Formula  Space group  Functional  Remark  Result
HfPdAs (hafnium palladium arsenide)  P6̄2m  TM  -  volume of the unit cell 149.2 Å³; number of formula units Z 3; volume per atom 16.58 Å³
Sc-Ru-Ir compound Sc₂RuIr  P4/mmm  LDA  -  volume of the unit cell 62.32 Å³; number of atoms in the cell 4
AlLaO₆PbTi  P4/nmm  MACE-MPA-0 (machine-learned potential)  -  volume of the unit cell 237.9 Å³; number of formula units Z 2; volume per atom 11.90 Å³
Nb-V-Ga compound NbVGa₆  C2/m  GGA-PBE  -  volume of the unit cell (Z = 2) 249.4 Å³
LiLaTi2Te6  Cmc21  r²SCAN  -  volume of the unit cell (Z = 4) 1258 Å³
Mo (molybdenum)  -  r²SCAN  -  volume of the unit cell 31.27 Å³; number of atoms in the cell 2
Al₂SSi  I4̄2d  GGA-PBEsol  -  volume of the unit cell 344.1 Å³; number of formula units Z 4; volume per atom 21.50 Å³
In4Ga2NSb5  P3m1  vdW-DF-C09  -  volume of the unit cell 359.2 Å³; number of atoms in the cell 12; volume per atom 29.94 Å³
AgF₃ (silver(III) fluoride)  R3̄c  HSE06  doubtful  volume of the unit cell (hexagonal axes) 402.1 Å³; number of atoms in the cell 24
LuO₂ (lutetium oxide)  Immm  PET-MAD-S 1.6 (machine-learned potential)  -  volume of the unit cell 150.3 Å³; number of formula units Z 4
MgCrPBr  Pmm2  PET-OMat-S (machine-learned potential)  -  volume of the unit cell 104.0 Å³; number of atoms in the cell 4; volume per atom 25.99 Å³
AuCr₃O₈ (gold chromium oxide)  C2/m  r2SCAN+U  -  volume of the unit cell 367.2 Å³; number of atoms in the cell 24; volume per atom 15.30 Å³
AgSb₂F₁₂ (silver(II) hexafluoroantimonate)  P1̄  vdW-DF2  -  volume of the unit cell 224.8 Å³; number of formula units Z 1
Ti-Ir-In compound Ti₃Ir₄In  P4/mmm  r²SCAN  -  volume of the unit cell (8 atoms) 122.5 Å³
BiCdSe2Br  Pnma  r2SCAN+rVV10  -  volume of the unit cell 541.2 Å³; number of atoms in the cell 20
InGaAl₂Sb₄ (indium gallium aluminum antimonide)  Cm  GGA-PBE  -  volume of the unit cell 506.3 Å³; number of formula units Z 2
CN₂TaW₂  P6̄m2  PET-OMAD-S (machine-learned potential)  -  volume of the unit cell (6 atoms) 62.06 Å³; volume per atom 10.34 Å³
SrMg2As2  P-3m1  r2SCAN+rVV10  -  volume of the unit cell (5 atoms) 123.8 Å³
Zr₃N (zirconium nitride)  P6₃/mmc  r²SCAN  -  volume of the unit cell (Z = 2) 145.4 Å³
ordered Na₀.₅Li₀.₅TiIrSn  P4̄m2  r²SCAN  -  volume of the unit cell 128.8 Å³; number of atoms in the cell 8; volume per atom 16.10 Å³
Mn₂Co₁₂P₇ (manganese cobalt phosphide)  P6̄  r²SCAN  -  volume of the unit cell 231.8 Å³; number of atoms in the cell 21
Nb5P3N  P63/mcm  r²SCAN  -  volume of the unit cell (18 atoms) 253.6 Å³
RbMnSbSe3  Cmc21  r2SCAN+rVV10  -  volume of the unit cell (24 atoms) 695.5 Å³; volume per atom 28.98 Å³
CsRbHfBr₆ (cesium rubidium hafnium bromide)  I4̄  GGA-PBEsol  -  volume of the unit cell (18 atoms) 611.3 Å³
Rb3TlF4  Pm-3m  r²SCAN  -  volume of the unit cell 177.0 Å³; number of formula units Z 1; volume per atom 22.13 Å³
Ta3Si  I4/mmm  SevenNet-0 (machine-learned potential)  -  volume of the unit cell (8 atoms) 136.1 Å³
SiO₂ (silicon dioxide)  C2/c  BKS (force field)  doubtful: it relaxed to a cell whose proportions differ from the given one's by over 8%  volume of the unit cell 317.2 Å³; number of formula units Z 8
KScHf₂O₆ (potassium scandium hafnium oxide)  Pmm2  MACE-MPA-0 (machine-learned potential)  -  volume of the unit cell 140.8 Å³; number of formula units Z 1; volume per atom 14.08 Å³
In3GaSe2S2  R3m  rev-vdW-DF2  -  volume of the unit cell (hexagonal axes) 645.8 Å³; number of formula units Z 3
Sr-La-Co compound SrLaCo  Cmcm  GGA-PBEsol  -  volume of the unit cell (Z = 4) 367.4 Å³; volume per atom 30.62 Å³
Hg₂S₄SeZn₃  Imm2  GGA-PBE  -  volume of the unit cell 470.3 Å³; number of formula units Z 2; volume per atom 23.52 Å³
ordered Ta₀.₅Nb₀.₅Ru  Pmmm  MACE-MPA-0 (machine-learned potential)  -  volume of the unit cell (4 atoms) 64.11 Å³; volume per atom 16.03 Å³